compound  symmetry  system  functional  remark  result
Mg2ZrCu  I4/mmm  -  WC  -  electronic DOS in a window of about ±0.2 eV centered on the Fermi energy 0.495 states/eV per atom
Cu3IrTa4  Pmmm  +0.75% strain applied along the [010] axis  HSE06  -  electronic DOS in a window of about ±0.2 eV centered on the Fermi energy 0.621 states/eV per atom; total energy per atom referenced to zero strain 0.190 meV per atom; uniaxial stress (+ tensile, − compressive) 0.668 GPa
Ti2Sn  P63/mmc  at 4 GPa  r2SCAN  doubtful: the average over energy may be far from the value at the Fermi level itself, and can even change the other way  electronic DOS in a window of about ±0.2 eV centered on the Fermi energy 0.442 states/eV per atom
Ba2MoNZn  P4/mmm  -  LDA  doubtful: the run may have ended in a false, metastable or unconverged electronic or spin state  electronic DOS in a window of about ±0.2 eV centered on the Fermi energy 1.060 states/eV per atom; spin polarisation of the electronic states near the Fermi level -14.76 %; maximum site-projected spin moment 0.445 μ_B
N3YZr2  I4/mmm  -  OFR2  -  electronic DOS in a window of about ±0.2 eV centered on the Fermi energy 0.268 states/eV per atom
ordered Si0.5Ge0.25Sn0.25  R3m  biaxial ε_∥ = +2.4%, (0001) plane  AM05  -  electronic DOS in a window of about ±0.2 eV centered on the Fermi energy 0.035 states/eV per atom
SSc3Se  P2/m  constrained to the In3SeS lattice  PBEsol  -  electronic DOS in a window of about ±0.2 eV centered on the Fermi energy 0.907 states/eV per atom
Co5FeGa2  I4/mmm  +1% strain applied along the [100] axis  r2SCAN  -  electronic DOS in a window of about ±0.2 eV centered on the Fermi energy 0.536 states/eV per atom; spin polarisation of the electronic states near the Fermi level -41.21 %; maximum site-projected spin moment 3.012 μ_B
ZrTi2MoZn2  Cmmm  -3% uniaxial strain along [001]  PBEsol  -  electronic DOS in a window of about ±0.2 eV centered on the Fermi energy 0.854 states/eV per atom; total energy per atom referenced to zero strain 4.861 meV per atom; uniaxial stress (+ tensile, − compressive) -3.144 GPa
ZrNiSb  Cmcm  -  SCAN+rVV10  -  electronic DOS in a window of about ±0.2 eV centered on the Fermi energy 0.612 states/eV per atom
2H-tantalum disulphide  -  ε = +2.4% along [1-100], all other strain components zero  optB88-vdW  -  electronic DOS in a window of about ±0.2 eV centered on the Fermi energy 0.847 states/eV per atom; total energy per atom referenced to zero strain 7.099 meV per atom; uniaxial stress (+ tensile, − compressive) 4.585 GPa
gamma titanium monoaluminide  -  ε = -3% along [001], all other strain components zero  HISS  -  electronic DOS in a window of about ±0.2 eV centered on the Fermi energy 0.504 states/eV per atom; average Fermi velocity 5.973 10⁵ m/s; total energy per atom referenced to zero strain 9.493 meV per atom; uniaxial stress (+ tensile, − compressive) -5.921 GPa
La3N2Sn  I4/mmm  -  LDA  -  electronic DOS in a window of about ±0.2 eV centered on the Fermi energy 0.602 states/eV per atom
Mg2Sc2Cu3  R-3m  -  OFR2  -  electronic DOS in a window of about ±0.2 eV centered on the Fermi energy 0.524 states/eV per atom
GaIr3V2  P4/mmm  -  vdW-DF2  -  electronic DOS in a window of about ±0.2 eV centered on the Fermi energy 0.961 states/eV per atom
CdLaY  Cmcm  -  r2SCAN-L  -  electronic DOS in a window of about ±0.2 eV centered on the Fermi energy 0.951 states/eV per atom